Calculated properties

[r2SCAN] Al3Ir on amorphous ZrO2 (remark: a learned potential made the glass; this method failed a lab check: effective work function on HfO₂): effective gate work function φm,eff = 3.654 eV
[MACE-MPA-0 (machine-learned potential)] tetragonal MoCo₄Al₅ (P4/mmm, #123): ΔHf = -0.49 eV per atom
[r2SCAN] tetragonal Ag₆ZnIn (P4/mmm, #123): intensity reflection coefficient at 450 nm = 78 %, intensity reflection coefficient at 550 nm = 80 %, intensity reflection coefficient at 633 nm = 84 %, intensity reflection coefficient at 650 nm = 83 %
[PBEsol] trigonal Pb₅Si₁₀C (P3m1, #156), on the lattice of Sn5Si10C: DOS near EF (about ±0.4 eV) = 0.306 states/eV per atom
[HSE06+BSE] triclinic SO₂ (P1, #1), at 0.5 GPa: binding energy of the lowest zero-momentum exciton = 3.716 eV, EX (lowest bright state) = 3.460 eV
[HSE06] tetragonal CsRbS (P4₂/mmc, #131): minimum optical phonon frequency ω_min at the Γ point (imaginary modes negative) = 38.35 1/cm
[GFN1-xTB (tight binding)] InGa3P2As2 (R3m), +3.38% shear strain between [0001] and [1-100]: minimum optical phonon frequency ω_min at the Γ point (imaginary modes negative) = 31.85 1/cm
[HSE06] rhombohedral Sr₂BiI (R3̄m, #166): calculated band gap = 1.59 eV
[r2SCAN] MgGe(SO4)3 (R3c): 11 component of the elastic stiffness tensor in Voigt notation = 112 GPa, 12 component of the elastic stiffness tensor in Voigt notation = 31.3 GPa, 13 component of the elastic stiffness tensor in Voigt notation = 87.6 GPa, 33 component of the elastic stiffness tensor in Voigt notation = 151 GPa, 44 component of the elastic stiffness tensor in Voigt notation = 60.6 GPa, 14 component of the elastic stiffness tensor in Voigt notation = -16.4 GPa
[r2SCAN] orthorhombic TaPt₂Zn₂ (Cmmm, #65): lightness in the CIE L*a*b* color space = 77, a* coordinate in CIELAB color space = 4, b* (CIELAB color) = 6, C* value in CIELAB color space = 7
[r2SCAN] monoclinic Sc₂Pd₂Ge (C2/c, #15): 44 component of the elastic stiffness tensor in Voigt notation = 41.6 GPa, 55 component of the elastic stiffness tensor in Voigt notation = 39.0 GPa, 66 component of the elastic stiffness tensor in Voigt notation = 63.7 GPa, 15 component of the elastic stiffness tensor in Voigt notation = -23.3 GPa, 25 component of the elastic stiffness tensor in Voigt notation = 1.4 GPa, 35 component of the elastic stiffness tensor in Voigt notation = 10.7 GPa
[r2SCAN] tetragonal AgMg₂AlS₄ (I4̄2m, #121): largest electro-optic tensor element rij = 0.66 pm/V, largest EO figure of merit n³r = 6.29 pm/V, maximum electro-optic figure of merit n³r/ε (ε along the field) = 0.93 pm/V
[PET-OMAD-S+D3(BJ) (machine-learned potential)] tetragonal GaAl₅Sb₆ (P4̄m2, #115): average volume per atom = 28.1 Å^3/atom
[r2SCAN+rVV10 with HSE06 band edges] NbOF3 (Cmcm), O vacancy: number of unpaired spins in charge state +2 = 0.00, number of unpaired spins in charge state +1 = 1
[r2SCAN with HSE06 band edges] half-Heusler ScAuSn (F4̄3m, #216), substitutional Ba on the Au site: ε(+/0) − Ev = 0.09 eV, Ec − ε(+/0) = 0.21 eV
[r2SCAN+rVV10] P63/mmc MoSe2(0001) on P21/m PbTi3O7(001): W_sep = 0.314 J/m², minimum interfacial distance = 2.86 Å, interfacial dipole shift = -0.101 eV